Compound	Symmetry	Theory	Result
diamond cubic Si	-	PBEsol	unit cell volume 160.2 Å³; number of atoms in the cell 8
OsAl2	Pnma, no. 62	r2SCAN	conventional cell volume 167.3 Å³; number of formula units Z 4; volume per atom 13.94 Å³